r²SCAN predicts that Mo4WNb3 (P4/mmm) has a resistivity–mean free path product along the worst axis of 7.53 ×10⁻¹⁶ Ω m².

r²SCAN gives ZrTi3Fe2 (P4/mmm) a resistivity–mean free path product along the worst axis of 23.8 ×10⁻¹⁶ Ω m² and a transport spin polarisation of 31 %.

r2SCAN+rVV10 predicts that In2MgBa2Sb4 (C2/m) has a resistivity–mean free path product along the worst axis of 287 ×10⁻¹⁶ Ω m².

r²SCAN predicts that Nb3Ru (Cmcm) has a resistivity–mean free path product along the worst axis of 11.0 ×10⁻¹⁶ Ω m².

r²SCAN predicts that Co2CuSe4 (C2/m) has a resistivity–mean free path product along the worst axis of 44.2 ×10⁻¹⁶ Ω m².

r²SCAN gives AlPtLa (Pbcm) a resistivity–mean free path product along the worst axis of 44.4 ×10⁻¹⁶ Ω m².

r²SCAN gives CrFe3P4 (Pm) a resistivity–mean free path product along the worst axis of 51.7 ×10⁻¹⁶ Ω m².

r²SCAN predicts that Pd12ZrHf3 (P4/mmm) has a resistivity–mean free path product along the worst axis of 71.8 ×10⁻¹⁶ Ω m².

r²SCAN gives Pt2Pd9Ni (P4/mmm) a resistivity–mean free path product along the worst axis of 8.77 ×10⁻¹⁶ Ω m² and a transport spin polarisation of 11 %.

r²SCAN predicts that Ti4Nb2Sn3C3 (C2/c) has a resistivity–mean free path product along the worst axis of 35.5 ×10⁻¹⁶ Ω m².

r²SCAN gives SnIn2PtBa (I4mm) a resistivity–mean free path product along the worst axis of 19.0 ×10⁻¹⁶ Ω m².

r²SCAN gives Ti3Rh4Au (P4/mmm) a resistivity–mean free path product along the worst axis of 37.4 ×10⁻¹⁶ Ω m².

r2SCAN+U gives AlMnLi4O6 (C2) a resistivity–mean free path product along the worst axis of 69.7 ×10⁻¹⁶ Ω m² and a transport spin polarisation of 100 %.

r²SCAN gives RhNi5Fe2 (Pbam) a resistivity–mean free path product along the worst axis of 13.8 ×10⁻¹⁶ Ω m² and a transport spin polarisation of 67 %.

r²SCAN gives GaIrNiTi (I-4m2) a resistivity–mean free path product along the worst axis of 71.2 ×10⁻¹⁶ Ω m².

r2SCAN+rVV10 predicts that TlRbPSe4 (P21/m) has a resistivity–mean free path product along the worst axis of 390 ×10⁻¹⁶ Ω m².

r²SCAN gives CrNb3B7 (Cmcm) a resistivity–mean free path product along the worst axis of 19.1 ×10⁻¹⁶ Ω m² and a transport spin polarisation of -1 %.

r²SCAN gives RuNb2Te4 (C2/m) a resistivity–mean free path product along the worst axis of 39.7 ×10⁻¹⁶ Ω m².

r²SCAN predicts that RuNi2Y3 (P4/mmm) has a resistivity–mean free path product along the worst axis of 18.0 ×10⁻¹⁶ Ω m².

r2SCAN+rVV10 predicts that In3Se4 (R-3m) has a resistivity–mean free path product along the worst axis of 277 ×10⁻¹⁶ Ω m².

r²SCAN predicts that CuRu2Y3 (P4/mmm) has a resistivity–mean free path product along the worst axis of 17.2 ×10⁻¹⁶ Ω m².

r²SCAN predicts that NiRh3Ir (P-1) has a resistivity–mean free path product along the worst axis of 7.40 ×10⁻¹⁶ Ω m² and a transport spin polarisation of -39 %.

r²SCAN predicts that L10 PtNi (P4/mmm) has a resistivity–mean free path product along the worst axis of 6.32 ×10⁻¹⁶ Ω m² and a transport spin polarisation of 13 %.

r²SCAN gives ZnAu2Ag9 (P4/mmm) a resistivity–mean free path product along the worst axis of 10.9 ×10⁻¹⁶ Ω m².